Calculated properties

crystal  symmetry  system  method  chemical isomer shift of antimony with respect to InSb [mm/s]  antimony nuclear quadrupole coupling e²Qq [mm/s]  main component Vzz of the EFG tensor at Sb [×10²¹ V/m²]  Sb-site field-gradient asymmetry parameter
monoclinic Au4Sb2Te3  C2/m, #12  recoil-free γ-ray resonance absorption by antimony-121  r2SCAN+rVV10  -2.51  4.75  -10.8  0.28
monoclinic La6Ge2SbTe3  C2/m, #12  recoil-free γ-ray resonance absorption by antimony-121  r2SCAN+rVV10  1.14  -1.00  2.29  0.29
rhombohedral Rb4Np3SbTe8  R-3m, #166  recoil-free γ-ray resonance absorption by antimony-121  r2SCAN+rVV10  -7.09  2.20  -5.02  0.03
Ga2SbSe4  P4/nnc  121Sb Mössbauer spectrum  r2SCAN+rVV10  -6.43  14.37  -32.8  0.00
tetragonal ZnGa3Sb4  I-42m, #121  recoil-free γ-ray resonance absorption by antimony-121  r2SCAN+rVV10  0.37  3.85  -8.78  0.05
RhSbSe  P213  121Sb Mössbauer spectrum  DFT (r2SCAN)  -0.47  -16.35  37.3  0.00
tetragonal Ti2OsPtSb2  I-42d, #122  recoil-free γ-ray resonance absorption by antimony-121  DFT (r2SCAN)  2.79  3.18  -7.25  0.85
K3CmSb2O6  P-3m1  121Sb Mössbauer spectrum  DFT (r2SCAN)  0.51  13.79  -31.4  0.00
orthorhombic SrSbO2Te  Cmcm, #63  recoil-free γ-ray resonance absorption by antimony-121  DFT (r2SCAN)  -3.48  12.25  -27.9  0.22
paraelectric SbSI  Pnma  121Sb Mössbauer spectrum  r2SCAN+rVV10  -6.40  8.79  -20.0  0.09
monoclinic Tl5SbSe6  C2/m, #12  recoil-free γ-ray resonance absorption by antimony-121  r2SCAN+rVV10  -7.37  -0.67  1.53  0.03
orthorhombic TiFeSb  Pnma, #62  recoil-free γ-ray resonance absorption by antimony-121  DFT (r2SCAN)  2.70  -1.38  3.15  0.46